First-principles data

Task: estimate the r2SCAN meta-GGA result for rhombohedral Li4ScPu3Se8 [No. 166].
Answer: opposite-spin valence band edge below the VBM 1.12 eV and energy of the other spin channel's band edge above the conduction band minimum 0.55 eV

Task: estimate the r2SCAN meta-GGA result for α-tin tungstate.
Answer: mean Bader atomic volume of tin 20.6 Å^3, mean Bader atomic volume of tungsten 9.0 Å^3 and mean Bader atomic volume of oxygen 13.3 Å^3

Q: What does r2SCAN meta-GGA give for Sc5Ag [P4/mmm]?
A: The real part of the dielectric constant at a wavelength of 633 nm is -0.93 and the imaginary part of the dielectric constant at a wavelength of 633 nm is 14.

Task: estimate the r2SCAN meta-GGA result for tetragonal ThMgSi2 [No. 141].
Answer: ħω_p 2.94 eV, rms electron group velocity at E_F 3.25 ×10⁵ m/s, figure of merit ρ_0λ 21.0 ×10⁻¹⁶ Ω m², minimum plasma frequency 2.86 eV, maximum plasma energy ħω_p 3.08 eV and ρλ along the most favorable axis 20.1 ×10⁻¹⁶ Ω m²

Q: What does r2SCAN with HSE06 band edges give for hydrogen at an interstitial site (H_i) in monoclinic strontium peroxide [No. 15]?
A: The zero-phonon line energy E_ZPL for capture of an electron by the defect with charge 0 is 3.48 eV, the reorganization energy for electron capture by the q = 0 defect is 1.15 eV, the average vibrational quantum for electron capture by a centre of charge 0 is 43 meV, the lower limit on the Huang–Rhys factor for electron capture by a center of charge 0 is 26.7, the classical nonradiative multiphonon (NMP) barrier for electron capture in charge state 0 is 1.17 eV and the photoluminescence peak energy for radiative recombination of a conduction-band electron with the defect in charge state 0 is 2.32 eV.

Q: What does r2SCAN+D3(BJ) give for monoclinic C4H10N2O4 [No. 14] (remark: doubtful)?
A: The harmonic mean of the directional hole effective masses is 3.138 m_0.

Q: What does r2SCAN+rVV10 give for triclinic C10H8N2O4Zn [No. 2]?
A: The 45 component of the elastic stiffness tensor in Voigt notation is -0.7 GPa, the 46 component of the elastic stiffness tensor in Voigt notation is 0.9 GPa and the 56 component of the elastic stiffness tensor in Voigt notation is -1.4 GPa.

Q: What does HSE06 hybrid DFT give for tetragonal CuAu2TaTe4 [No. 111]?
A: The computed smallest direct band-gap energy E_g,dir is 1.94 eV.

Q: What does r2SCAN+rVV10 give for AlN (0001)B [P6_3mc] with a CoSn2 (100) [I4/mcm] overlayer, lattice match 2?
A: The smallest cross-interface atomic separation is 2.22 Å and the interface dipole potential step ΔV is 1.28 eV.

Task: estimate the r2SCAN shifted to the HSE06 gap + spin-orbit coupling result for cubic Cs2PbGeBr6 [No. 225].
Answer: zero-frequency electronic refractive index 2.42, high-frequency dielectric constant 5.85, n at 589 nm 2.76, direct-transition absorption onset at α = 1 × 10⁴ cm⁻¹ 0.86 eV, computed blueshift of the absorption onset from the bandgap 0.14 eV and direct-transition absorption onset at α = 10 × 10⁴ cm⁻¹ 2.12 eV

Q: What does r2SCAN with HSE06 band edges give for Gd on Na's site in Na2Ta4O11 [R-3c] (in the growth that favours it most) (remark: further charges may be stable)?
A: The formation energy for E_F in the middle of the band gap is -2.84 eV.

Task: estimate the r2SCAN meta-GGA result for monoclinic RbNaCoMnSe3 [No. 8] (remark: the magnetic order is undecided).
Answer: net magnetic moment μ 0.29 μ_B/atom